DFT results

orthorhombic Sb2TeSe2 (Pnma, no. 62) by r2SCAN+D4 -> E_f -0.22 eV/atom
tetragonal La2MgAg3Sn4 (P-4m2, no. 115) by r²SCAN -> average imaginary part of the interband relative permittivity (800–2500 nm) 23
Fe7InCN (P42/mmc) by HSE06 -> calculated bandgap 0.00 eV
monoclinic CrZr2S4 (C2/m, no. 12) by r²SCAN -> G 46.4 GPa, Young's modulus of elasticity 114 GPa, Poisson ratio 0.22, ρ_calc 4.45 g cm⁻³, inverse volume compressibility 67.9 GPa, universal elastic anisotropy index 0.45